DFT results

monoclinic C6H5O4N3 (#14)
functional: r2SCAN
high-frequency dielectric constant ε∞ (r2SCAN): 3.37